{"compound": "intermetallic Pt2Pb", "space_group": "Fd-3m, no. 227", "method": "DFT-r2SCAN", "cell volume [Å³]": 459.1, "number of atoms in the cell": 24}
{"compound": "barium copper oxide BaCu2O", "space_group": "P4/nmm, no. 129", "method": "DFT-r2SCAN", "cell volume (Z = 2) [Å³]": 140.7}
{"compound": "xenotime YPO4", "space_group": "I41/amd", "method": "DFT-PBE", "cell volume (24 atoms) [Å³]": 294.3}
{"compound": "AlAsB2P2", "space_group": "Imm2, no. 44", "method": "DFT-PBEsol", "cell volume (Z = 2) [Å³]": 178.8, "volume per atom [Å³]": 14.90}
{"compound": "B2 YMg", "space_group": "Pm-3m", "method": "r2SCANh", "cell volume (2 atoms) [Å³]": 55.74}
{"compound": "Ge3S2SnTe2", "space_group": "Pm, no. 6", "method": "SevenNet-l3i5 (machine-learned potential)", "cell volume [Å³]": 216.5, "number of formula units Z": 1}
{"compound": "BaYPt2", "space_group": "P4/mmm", "method": "PET-OMAD-S (machine-learned potential)", "cell volume (Z = 1) [Å³]": 94.01}
{"compound": "gallium aluminum telluride GaAlTe5", "space_group": "I-4, no. 82", "method": "DFT-r2SCAN", "cell volume [Å³]": 462.4, "number of formula units Z": 2}
{"compound": "zinc nickel sulfide Zn3NiS5", "space_group": "Pmn21, no. 31", "method": "r2SCAN+rVV10", "cell volume (36 atoms) [Å³]": 648.0}
{"compound": "Sb", "space_group": "Cmce, no. 64", "method": "r2SCAN+rVV10", "cell volume [Å³]": 255.4, "number of atoms in the cell": 8}
{"compound": "intermetallic SrNi2Ga2", "space_group": "I4/mmm, no. 139", "method": "DFT-HSE06", "remark": "doubtful: it relaxed to a cell whose proportions differ from the given one's by over 8%", "cell volume (Z = 2) [Å³]": 185.5}
{"compound": "barium manganese oxide BaMn3O4", "space_group": "Cccm, no. 66", "method": "DFT-r2SCAN", "cell volume (Z = 4) [Å³]": 487.7, "volume per atom [Å³]": 15.24}
{"compound": "barium lead nitride BaPb2N2", "space_group": "P-3m1, no. 164", "method": "DFT-HSE06", "cell volume [Å³]": 112.6, "number of formula units Z": 1}
{"compound": "AsBi2GaIn2", "space_group": "I-4m2, no. 119", "method": "DFT-r2SCAN", "cell volume (Z = 2) [Å³]": 394.4, "volume per atom [Å³]": 32.87}
{"compound": "Rb2TiSe3", "space_group": "Cmcm", "method": "r2SCAN+rVV10", "cell volume [Å³]": 754.6, "number of formula units Z": 4, "volume per atom [Å³]": 31.44}
{"compound": "LiNiO2", "space_group": "P4/mmm", "method": "CHGNet 0.3.0 (machine-learned potential)", "cell volume [Å³]": 33.42, "number of atoms in the cell": 4}